Calculated properties

crystal & symmetry & theory & result \\
\hline
RbVBr3 & P63cm & r2SCAN+U+rVV10 & average on-site force constant of Rb 15 N/m; average on-site force constant of V 134 N/m; average on-site force constant of Br 65 N/m \\
KSb$_2$ & C2/m & r2SCAN+rVV10 & average on-site force constant of K 24 N/m; average on-site force constant of Sb 86 N/m \\
Ag$_2$Al$_2$Te$_3$S & C2 & r2SCAN+rVV10 & average on-site force constant of Ag 48 N/m; average on-site force constant of Al 150 N/m; average on-site force constant of Te 124 N/m; average on-site force constant of S 139 N/m \\
AgCuIn$_2$Te$_4$ & I-4 & r2SCAN+rVV10 & average on-site force constant of Ag 55 N/m; average on-site force constant of Cu 63 N/m; average on-site force constant of In 112 N/m; average on-site force constant of Te 115 N/m \\